First-principles data

BePo (F-43m); HSE06+D3; calculated band gap 2.07 eV
Sr2Ca2NF5 (Immm); HSE06; calculated band gap 3.29 eV
gallium phosphide, substitutional sulfur impurity at the phosphorus site next to a substitutional tellurium impurity at the phosphorus site; r2SCAN; lowest energy found relative to the nearest pair (charge +2, 5.45 Å apart) -0.08 eV
C2/m Hf2Te(001) on P42/ncm AuI(001); r²SCAN+rVV10; shortest distance across 2.80 Å; interface dipole -1.00 eV
Ti3Ta3Ir2 intermetallic (R32, rhombohedral); r2SCAN; resistivity times mean free path along worst axis 15.9 ×10⁻¹⁶ Ω m²
Ho5Tc2O12 (C2/m); r2SCAN (remark: 4f levels left out); calculated band gap 0.15 eV
Hf2FePdSb2 (I-42d); r2SCAN (remark: without LO-TO splitting); highest zone-center phonon 260 cm-1
C11H10CrO3 (P21/m, monoclinic); r²SCAN+rVV10; energy above hull 266 meV/atom; cohesive energy 5.09 eV/atom; density 1.63 g/cm³
Laves phase CsBi2 (Fd-3m, cubic); r²SCAN+rVV10; colour CIELAB (L*) 92; colour CIELAB (a*) 0.00; colour CIELAB (b*) 14; colour CIELAB (C*) 14
ZrS2Br2 (P-1, triclinic), nanosheet, 1L; rVV10; cleavage energy 0.28 J/m2
barium iridium tantalum oxide Ba4Ir3TaO12 (R-3m, rhombohedral), (01-12) face, terminated by Ba over O; r2SCAN; outer atoms move out from slab middle (Ba) -0.27 Å
α-sodium alanate; r2SCAN; lattice thermal conductivity in its best direction at 300 K by the Boltzmann equation in r2SCAN 3.10 W/(m K)
Fe2TiO5 (Cc); r²SCAN+U; largest altermagnetic splitting 0.20 eV; mean altermagnetic splitting 0.053 eV; lead of the best altermagnetic order over the best other 31.9 meV per magnetic atom
lithium yttrium plutonium fluoride Li2YPuF8 (I-4, tetragonal); HSE06; calculated least direct gap 3.71 eV
PtSSe (R-3m, rhombohedral); r2SCAN; calculated widest gap near the Fermi level 0.316 eV; calculated gap between filled and empty levels 0.316 eV
copper mercury aluminum sulfide CuHg2AlS4 (I-4, tetragonal), p-type carriers; HSE06 + SOC; Seebeck coefficient at 600 K (doping 1e+18 per cm³) 717 μV/K; Seebeck coefficient at 600 K (doping 1e+19 per cm³) 519 μV/K; Seebeck coefficient at 600 K (doping 1e+20 per cm³) 324 μV/K; Seebeck coefficient at 600 K (doping 1e+21 per cm³) 146 μV/K
Ag3SbO4 (P4122); r²SCAN shifted to the HSE06 gap; refractive index at 589 nm (across c) 2.55; refractive index at 589 nm (along c) 2.68
α-Al(111)/cubic Laves phase YNi2(111); r²SCAN+rVV10; work of separation 3.34 J/m²; shortest distance across 2.36 Å; contact potential 0.484 eV
Zr2Rh5Ir intermetallic (Pbam, orthorhombic); r2SCAN; formation energy -0.75 eV/atom
LaCuTeS (P21/c, monoclinic), temperature: 600 K; r2SCAN; median free path (heat carriers) 13 nm; median speed (heat carriers) 2.1 km/s; median lifetime (heat carriers) 6.1 ps
silver molybdenum chloride Ag2MoCl6 (P-1, triclinic); r²SCAN+U+rVV10 shifted to the HSE06 gap; refractive index at 589 nm (nearly perpendicular to the ac plane) 2.01; refractive index at 589 nm (at 41° from a) 2.10; refractive index at 589 nm (at 15° from c) 2.65
cesium silver iodide Cs4AgI3 (Cmmm, orthorhombic); HISS+SOC; calculated smallest direct gap 2.573 eV
hafnium zirconium bismuth phosphide HfZr3Bi2P2 (P3m1, trigonal); r2SCAN; states at the Fermi level 0.25 per eV per atom
anatase TiO2 (I41/amd), interstitial K; HSE06; transition level below conduction band (+1/0) 0.00 eV
strontium niobium nitride SrNbN3 (Immm, orthorhombic); r2SCAN; density 4.27 g/cm³; cohesive energy 5.48 eV/atom
lutetium ruthenium boride LuRu4B4 (I41/acd, tetragonal); r2SCAN; nearest neighbours (B–B) 1.79 Å; nearest neighbours (Ru–B) 2.12 Å; nearest neighbours (Lu–Ru) 2.88 Å
Ba2Cd(BO3)2 (C2/m, monoclinic); r2SCAN; shear modulus 36.1 GPa; Young's modulus 95.2 GPa; Poisson ratio 0.32; density 5.58 g/cm³; hydrostatic bulk modulus 81.8 GPa; universal anisotropy index 1.5
hcp chromium monohydride; HSE06+D3; spin moment of Cr 2.99 μB
Sr4SnSe5 (I4), (110) surface, ending in SnSe over SrSe, from the bulk band edges; HSE06; surface ionization energy 5.44 eV
C6H8N10O10 (P-1, triclinic); r²SCAN+rVV10; shear modulus 11.9 GPa; Young's modulus 30.4 GPa; Poisson ratio 0.28; density 1.92 g/cm³; hydrostatic bulk modulus 18.9 GPa; universal anisotropy index 3.0
Y2AsSb (P-6m2, hexagonal); HSE06; calculated band gap 0.00 eV
Ca2Mg2As2O (I4/mmm, tetragonal); r2SCAN; strongest infrared line 183 cm-1; strongest infrared line's intensity 1261 km/mol; total infrared intensity 4508 km/mol; highest polar longitudinal frequency 468 cm-1